DFT results

DFT-r2SCAN predicts that Cs2HgSiSe4 (I-42m, No. 121) has a unit cell volume of 524.5 Å³ and a number of atoms in the cell of 16.

DFT-PBEsol gives Pb2AlNbO6 (Pmm2, No. 25) a conventional cell volume (Z = 1) of 121.9 Å³.